First-principles data

EuPb$_3$ in Pm-3m, no. 221 by r2SCAN+rVV10 → calculated density 10.98 g cm⁻³, ΔE vs. competing phases -100 meV per atom, cohesive energy 3.44 eV atom⁻¹, DOS at E$_F$ 0.26 per eV per atom
Ta$_2$Ru$_5$IrB in P4/nmm, no. 129 by r2SCAN → calculated density 14.39 g cm⁻³, ΔE vs. competing phases 2 meV per atom, cohesive energy 7.20 eV atom⁻¹, DOS at E$_F$ 0.52 per eV per atom
KTl$_5$S$_3$ in C2/m, no. 12 by r2SCAN+rVV10 → calculated density 6.90 g cm⁻³, ΔE vs. competing phases 25 meV per atom, cohesive energy 2.98 eV atom⁻¹
CaY$_2$Te$_4$ in P-3m1, no. 164 by r2SCAN+rVV10 → calculated density 4.87 g cm⁻³, ΔE vs. competing phases 67 meV per atom, cohesive energy 4.68 eV atom⁻¹
Li$_4$SrTe$_3$ in R-3m, no. 166 by PBE → calculated density 3.86 g cm⁻³, ΔE vs. competing phases 1 meV per atom, cohesive energy 3.13 eV atom⁻¹
Ba$_2$YTaO$_6$ (barium yttrium tantalate) in Fm-3m, no. 225 by r2SCAN → calculated density 7.02 g cm⁻³, ΔE vs. competing phases -85 meV per atom, cohesive energy 6.78 eV atom⁻¹
CsNa$_2$Mn$_3$As$_3$ in P4/nmm, no. 129 by r2SCAN → calculated density 4.46 g cm⁻³, ΔE vs. competing phases 7 meV per atom, cohesive energy 3.01 eV atom⁻¹
Li$_2$CuP in P6$_3$/mmc, no. 194 by r2SCAN → calculated density 3.36 g cm⁻³, cohesive energy 3.25 eV atom⁻¹, DOS at E$_F$ 0.082 per eV per atom
NaCaP in P4/nmm, no. 129 by PBEsol → calculated density 2.32 g cm⁻³
W$_2$MoSe$_4$S$_2$ in P3m1, no. 156 by r2SCAN+D4 → calculated density 7.20 g cm⁻³, ΔE vs. competing phases 36 meV per atom
CuMoO4-III in P-1 by r2SCAN → calculated density 5.56 g cm⁻³, cohesive energy 5.13 eV atom⁻¹
ThMn$_2$Al$_{20}$ in Fd-3m, no. 227 by r2SCAN → calculated density 3.90 g cm⁻³, ΔE vs. competing phases 8 meV per atom, cohesive energy 3.82 eV atom⁻¹, DOS at E$_F$ 0.42 per eV per atom